Simulation summary

Q: What does r2SCAN+rVV10 give for As4BrCsO6 in #191?
A: The field gradient Vzz (Cs) is 1.57 ×10²¹ V/m², the field gradient's asymmetry (Cs) is 0.00, the quadrupole coupling size (Cs) is 0.130 MHz, the highest NQR line (Cs) is 0.028 MHz, the field gradient Vzz (As) is -24.9 ×10²¹ V/m² and the field gradient's asymmetry (As) is 0.00.

Task: estimate the r2SCAN+U+rVV10 result for Cl4InMnRb in #11.
Answer: electron mass (at 6° from a) 0.74 m_e, electron mass (along b) 1.7 m_e and electron mass (at 6° from the normal to the ab plane) 2.9 m_e

Q: What does r2SCAN shifted to the HSE06 gap give for Ag2HfF6 in P42/mnm?
A: The onset of direct absorption at 1 per μm is 5.01 eV, the calculated onset above band gap is 0.70 eV, the onset of direct absorption at 10 per μm is 7.28 eV, the direct absorption at 589 nm is 0.00 per μm and the efficiency of an ideal solar cell 0.5 μm thick by direct absorption is 0.0 %.

Task: estimate the r2SCAN+rVV10 result for Br2Sc2Se in #166.
Answer: daylight through a 10 nm film 63 %, width of hyperbolic range 0.92 eV and mean interband ε2 from 800 to 2500 nm 4.0

Task: estimate the diffusion Monte Carlo on cohesion (with LDA's fixed nodes) result for AlSe in #160.
Answer: cohesive energy by diffusion Monte Carlo 3.92 eV per atom

Q: What does r²SCAN give for Zr8Zn in I4/mmm?
A: The plasma frequency is 2.68 eV, the rms Fermi velocity is 2.43 ×10⁵ m/s, the resistivity times mean free path is 17.9 ×10⁻¹⁶ Ω m², the lowest plasma frequency is 2.64 eV, the highest plasma frequency is 2.71 eV and the resistivity times mean free path along best axis is 17.3 ×10⁻¹⁶ Ω m².

Q: What does GGA-PBEsol give for Cl5Li2Tl in #107?
A: The formation energy is -1.2 eV/atom.

Q: What does r2SCAN+rVV10 give for C5H7CdCl2N3O3 in P-1?
A: The calculated least direct gap is 2.47 eV.

Task: estimate the r²SCAN result for Co2CuGe3 in #4.
Answer: largest atomic moment 1.00 μB, magnetisation 0.00 T, size of the spin polarisation at Fermi level 27 % and lead of parallel spins over the best other order -23 meV per magnetic atom

Task: estimate the r²SCAN result for the (100) surface of MnOs2 in P2/m.
Answer: work function 4.6 eV

Q: What does r2SCAN and HSE06 give for F6MgRu in #148?
A: The electronic permittivity is 2.39, the ionic permittivity is 2.61, the refractive index is 1.54, the birefringence is 0.012, the reflectance below the gap is 0.046 and the electronic polarisability is 7.56 Å³ per formula unit.

Task: estimate the r2SCAN+U result for Ruddlesden-Popper Fe2O6Sr3.
Answer: free path beyond which half of the heat is carried at 300 K by the Boltzmann equation in r2SCAN+U 23.1 nm and share of the heat-carrying phonons' scattering that is by four-phonon collisions at 300 K by the Boltzmann equation in r2SCAN+U 9.6 %

Task: estimate the r²SCAN result for La4InN in Cmcm.
Answer: permittivity at 633 nm (ε1) -4.3 and permittivity at 633 nm (ε2) 19

Task: estimate the r2SCAN+rVV10 result for thiourea (CH4N2S) in Pnma.
Answer: field gradient Vzz (S) 21.8 ×10²¹ V/m², field gradient's asymmetry (S) 0.32, quadrupole coupling size (S) 36.7 MHz and highest NQR line (S) 18.6 MHz

Task: estimate the r2SCAN+rVV10 with HSE06 band edges result for a strontium telluride (100) [Fm-3m]/ThNiSn (100) [F-43m] stack.
Answer: valence offset (film less substrate) -1.51 eV and conduction offset (film less substrate) 0.45 eV

Task: estimate the r2SCAN + SOC result for conduction electrons in orthorhombic PdSe2 (remark: The undoped crystal's own electrons and holes change the coefficient by 10 μV/K or more up to 10²⁰ per cm³ at 300 K, up to 10²⁰ at 600 K and up to 10²⁰ at 900 K, and the second set's often at heavier doping and lower temperature too. Those values hang on the overlap, and on giving electrons and holes the same relaxation time. r2SCAN can close a real gap. HSE06 gives these bands a gap of 0.57 eV).
Answer: highest power factor over relaxation time (300 K) 9.3 ×10¹⁰ W/(m K² s), highest power factor over relaxation time (600 K) 25 ×10¹⁰ W/(m K² s) and highest power factor over relaxation time (900 K) 44 ×10¹⁰ W/(m K² s)